DFT results

Zn3GaAlO6 in R3m; MACE-MPA-0 (machine-learned potential); shear modulus (Hill average): 50.07 GPa; Young's modulus (Hill average): 136.0 GPa; elastic constant C11: 224.5 GPa; elastic constant C12: 152.9 GPa; elastic constant C13: 97.85 GPa; elastic constant C33: 286.1 GPa
BaMg9Ga3 in C2/m; r2SCAN meta-GGA; resistivity times mean free path along worst axis: 24.1 ×10⁻¹⁶ Ω m²
Ag5Sn3Sr2 in Ibam, orthorhombic; r2SCAN meta-GGA; states at the Fermi level per eV per atom of its element (Sr 4d): 0.41; states at the Fermi level per eV per atom of its element (Ag 4d): 0.061; states at the Fermi level per eV per atom of its element (Sn 5s): 0.041; states at the Fermi level per eV per atom of its element (Sn 5p): 0.59
CoIrSc2 in Fm-3m, cubic; r2SCAN meta-GGA; net magnetic moment: 0.10 μB/atom
As4Ba10O3 in I4/mmm, tetragonal; r²SCAN+rVV10; absorption of a small sphere in water (400 to 700 nm): 8.3 μm²/μm³; absorption of a small sphere in water (700 to 1350 nm): 13 μm²/μm³
CuGaMg2Se4 in I-42m, tetragonal; r2SCAN meta-GGA; formation energy: -0.99 eV/atom
Au2La3Rh in C2/m, monoclinic; r2SCAN meta-GGA; field gradient Vzz (Rh): -2.22 ×10²¹ V/m²; field gradient's asymmetry (Rh): 0.29
Mo3S2Te6Zr in P3m1, trigonal; MS-PBEl (remark: doubtful: it includes the strain energy of another functional's geometry); formation energy: -0.44 eV/atom
amorphous Hf52Lu35Al13 oxide; r²SCAN with HSE06's shift (remark: a learned potential made the glass); theoretical Tauc gap: 5.507 eV; refractive index at 633 nm: 2.001
As2H2Hg3O8 in C2/c, monoclinic; r²SCAN+rVV10; gap slope with pressure: -42.8 meV/GPa; theoretical gap slope with log volume: 1.70 eV; theoretical least direct gap slope with log volume: 1.05 eV; hydrostatic bulk modulus: 39.7 GPa
As4Hf2Ni4Ti in Pm, monoclinic; r2SCAN meta-GGA; states at the Fermi level per eV per atom of its element (Hf 5d): 0.19; states at the Fermi level per eV per atom of its element (Ti 3d): 0.36; states at the Fermi level per eV per atom of its element (Ni 3d): 0.15; states at the Fermi level per eV per atom of its element (As 4s): 0.005; states at the Fermi level per eV per atom of its element (As 4p): 0.062
CsFe2Se3 in Cmcm, orthorhombic; r2SCAN meta-GGA; mean field temperature: 1740 K; Curie Weiss temperature: -1200 K; magnon bandwidth: 273 meV; fastest magnon speed: 84 km/s